First-principles data

| Crystal | Space group | Case | Theory | Remark | Result |
|---|---|---|---|---|---|
| interface between Ir (111) and LaOCl (001) (matlockite structure) | - | - | r2SCAN+rVV10 | - | interfacial distance 2.47 Å |
| Cr1 Cs3 O4 | C2, No. 5 | - | r2SCAN+U | - | magnetization M 0.1 μ_B/atom |
| Br8 Ca1 Ge3 | R-3m, No. 166 | - | r2SCAN+rVV10 | - | me* (DOS) 0.63 mₑ; CB effective density of states at 300 K 1.2e+19 cm^-3; energy separation to the next conduction band 0.76 eV; mh* 1.2 mₑ; DOS effective mass m*_DOS (holes) 3.2 mₑ; hole effective density of states (Nv) at 300 K 1.4e+20 cm^-3 |
| HfTi4N4 | I4/m | - | r2SCAN meta-GGA | - | real dielectric function ε1(633 nm) -8.3; optical dielectric constant (imaginary part, 633 nm) 25 |
| Na2 Se4 Si1 Zn1 | I-42m, No. 121 | - | N12 | - | lowest optical phonon frequency at Γ (imaginary shown as negative) 62.49 cm-1; relative permittivity εr (electronic contribution, averaged over directions) 5.938; n_avg (long-wavelength limit, mean over directions) 2.437; birefringence Δn (ne − no) 0.299 |
| δ′-niobium mononitride | P63/mmc, No. 194 | temperature: 600 K | r2SCAN meta-GGA | metallic, and in good metals electrons carry most of the heat; by r2SCAN, their part is 41 W/(m K) at 300 K; the lattice part leaves out scattering by electrons, so may be too high | κL along a 64 W m⁻¹ K⁻¹; κph ∥ b 64 W m⁻¹ K⁻¹; c-axis lattice thermal conductivity 51 W m⁻¹ K⁻¹ |
| Cd1 Pb3 Se4 | P4/mmm, No. 123 | - | MACE-MPA-0 (machine-learned potential) | - | elastic stiffness constant C44 15.17 GPa; Voigt-Reuss-Hill Poisson ratio ν_VRH 0.289; longitudinal sound velocity vl (polycrystalline) 3.116 km s⁻¹; polycrystalline shear wave velocity 1.697 km s⁻¹; ΘD (elastic) 184.3 K |
| Ir4 Nb3 Ta1 | Pmma, No. 51 | - | r2SCAN meta-GGA | - | intraband plasma frequency 5.15 eV; Fermi-surface rms average of vF 4.40 ×10⁵ m/s; ρ·λ 8.90 ×10⁻¹⁶ Ω m²; lowest free-carrier plasma energy 4.48 eV; ωp,max 5.95 eV; ρλ product along the best axis 7.05 ×10⁻¹⁶ Ω m² |